DFT results

Crystal; Space group; Theory; Result
Mg₂Sc₆O; #225; r2SCAN; conventional cell volume (36 atoms) 752.7 Å³
Co₃Pd; #44; SevenNet-0 (machine-learned potential); "cell volume 97.80 Å³; number of atoms in the cell 8"
ZnBeSe₂; #122; HSEsol; "unit cell volume 309.3 Å³; number of atoms in the cell 16"
Sc₄As₂Se₃; #12; SevenNet-0 (machine-learned potential); "unit cell volume 411.0 Å³; number of formula units Z 2; volume per atom 22.83 Å³"
FePt₄Zn; #123; PBEsol; "unit cell volume 84.80 Å³; number of formula units Z 1; volume per atom 14.13 Å³"
BaSrRhH₅; #44; vdW-DF-cx; "unit cell volume 232.5 Å³; number of atoms in the cell 16"
Na₃LiWO₅; #2; r2SCAN+D3(BJ); "volume of the unit cell 221.0 Å³; number of atoms in the cell 20"
Sc₃ZrFe; #62; r2SCAN; cell volume V (20 atoms) 419.4 Å³
TiIn₆; #225; MACE-MPA-0 (machine-learned potential); "unit cell volume 684.6 Å³; number of formula units Z 4; volume per atom 24.45 Å³"
Zn₅Te₄S; #44; r2SCAN+rVV10; "conventional cell volume 523.2 Å³; number of formula units Z 2; volume per atom 26.16 Å³"
BaSbTe₂F; #14; rVV10; unit cell volume (Z = 4) 645.2 Å³
LaPtGe3; I4mm; r2SCAN+SOC; "unit cell volume 202.7 Å³; number of formula units Z 2"